Within rev-vdW-DF2, PoTeSe in Cmc21 is found to have a magnetic moment per formula unit of 0.00 μB. Within r²SCAN, La5In2Ge in Pbam is found to have a magnetic moment per formula unit of 0.00 μB. Hf3VP4 in P3m1 was studied in r²SCAN (remark: other calculations of this phase find no net moment), where its net magnetic moment equals 1.66 μB/formula unit. Within HSE, LaFeO3 (lanthanum ferrite) in P3m1 (remark: another spin order may be lower) is found to have a total magnetic moment of 5.0 μB per formula unit. Within r²SCAN+U, Ba3FeO4 in R-3c is found to have a net magnetic moment of 0.00 μB/formula unit. Within r²SCAN, Pb4MgTi2WO12 in I4/mmm is found to have a net magnetic moment of 0.00 μB per formula unit. Within r²SCAN, SrNiN in Pnma (remark: the magnetic order is undecided) is found to have a net magnetic moment of 0.3 μB/formula unit. Within r²SCAN, Ta3Ir3ZnSb2 in Imm2 is found to have a total magnetic moment of 0.00 μB per formula unit. Within r²SCAN+rVV10, SrCdSi in F-43m is found to have a magnetic moment of 0.00 μB/formula unit. Rb2Sn2Po7 in P4/mbm was studied in r²SCAN+rVV10, where its net magnetic moment equals 0.00 μB per formula unit. Within GGA-PBE, Sr2TmNbO6 in P21/c (remark: 4f moments left out) is found to have a magnetic moment per formula unit of 0.00 μB. Within r²SCAN, Ca5Ga3 in I4/mcm (remark: the magnetic order is undecided) is found to have a total magnetic moment per formula unit of 0.18 μB. InBi2FeO6 in R3 was studied in GGA-PBE (remark: other calculations of this phase find no net moment), where its net magnetic moment equals 5.0 μB per formula unit. Hf2MnVPt4 in Cmmm was studied in AM05 (remark: another spin order may be lower), where its net magnetic moment equals 5.14 μB per formula unit. Within HSE, HfFe5 in F-43m is found to have a total spin moment of 12.21 μB per formula unit. RuCo2Ni in P4/mmm was studied in WC (remark: another spin order may be lower), where its magnetic moment equals 4.04 μB per formula unit. Within r²SCAN+U, NiMnAc2O6 in I4/m is found to have a total magnetic moment of 5.0 μB per formula unit. Within WC, CsNaMnH6 in F-43m (remark: another spin order may be lower) is found to have a net moment per formula unit of 3.00 μB. Within GGA-PBE, ScBeB in P-62m is found to have a magnetic moment of 0.00 μB per formula unit. CsCdCo2Cl8 in P-1 was studied in r²SCAN+U+rVV10, where its total magnetic moment per formula unit equals 0.00 μB. Within r²SCAN, CoMn3MoN5 in Pnma is found to have a net magnetic moment of 0.00 μB per formula unit. FrRaCrF5 in Pmmm was studied in r²SCAN+U+rVV10, where its magnetic moment equals 0.00 μB per formula unit. Within r²SCAN, MoP (molybdenum phosphide) in P-6m2 is found to have a magnetic moment of 0.00 μB/formula unit. Within HSEsol, Rb3As7 in R3m is found to have a net moment of 0.00 μB/formula unit.